Computed values

crystal & symmetry & functional & result \\
\hline
vanadium telluride (V3Te2) & I4/mmm & r2SCAN+DMFT at 600 K with a fixed double counting & magnetic-ion contribution to the states at the poorer edge of the DMFT gap (0 if there is no gap or a wide band sets it) 0.00 %; electronic heat capacity coefficient by DMFT 12.0 mJ/(mol K²) \\
Sr-In-Sn compound SrInSn2 & P4/mmm & r2SCAN meta-GGA & E_hull 135 meV atom⁻¹; cohesion energy 3.02 eV per atom; electronic density of states at the Fermi level N(EF) 0.45 per eV per atom; unrenormalised electronic heat capacity coefficient 4.28 mJ/(mol K²); density ρ 6.18 g/cc; DFT+SOC formation energy -0.341 eV per atom \\
Sr6Au2N & P21/c & r2SCAN meta-GGA & E_hull 7 meV atom⁻¹; cohesion energy 3.10 eV per atom; electronic density of states at the Fermi level N(EF) 0.55 per eV per atom; unrenormalised electronic heat capacity coefficient 11.61 mJ/(mol K²); density ρ 5.10 g/cc; DFT+SOC formation energy -0.618 eV per atom \\
TaMoAsBi & Imm2 & PBEsol+DMFT & electronic specific heat coefficient Cel/T 8.492 mJ/(mol K²) \\
Co2Pt4AuPd & P4mm & PBEsol+DMFT & electronic specific heat coefficient Cel/T 109.76 mJ/(mol K²) \\
Ta-W-Ru compound Ta2WRu & Fm-3m & PBEsol+DMFT & electronic specific heat coefficient Cel/T 2.888 mJ/(mol K²) \\
Hg2SnSiP4 & I-4 & r2SCAN, harmonic & upper-to-lower edge frequency ratio of the lowest phonon band gap (r2SCAN, 1 if no gap) 1.48; zero-point energy (r2SCAN) 40.9 meV atom⁻¹; r2SCAN phonon entropy Sph(298 K) 260.8 J/(mol K) \\
niobium copper silicide (Nb5Cu4Si4) & I4/m & r2SCAN meta-GGA & E_hull 0.0 meV atom⁻¹; cohesion energy 5.65 eV per atom; electronic density of states at the Fermi level N(EF) 0.28 per eV per atom; unrenormalised electronic heat capacity coefficient 8.5 mJ/(mol K²); density ρ 7.42 g/cc \\